1. Cd4Te3Se in Pmm2, orthorhombic, Cd vacancy, site 1a at 0 0 0, in the growth that favours it most: r2SCAN+rVV10 with HSE06 band edges (remark: further charges may be stable) midgap formation energy 1.32 eV
2. Sr2BaO3 in P-3m1, trigonal, La-for-Sr substitution, in the growth that favours it most: r2SCAN with HSE06 band edges (remark: further charges may be stable) midgap formation energy -1.78 eV
3. WMo3Se8 in P-6m2, Mo vacancy, site 2h at 1/3 2/3 0.25, in the growth that favours it most: r2SCAN+rVV10 with HSE06 band edges (remark: further charges may be stable) midgap formation energy 3.50 eV
4. Li4SeO5 in C2/c, monoclinic, O interstitial, in the growth that favours it most: r2SCAN with HSE06 band edges midgap formation energy 2.87 eV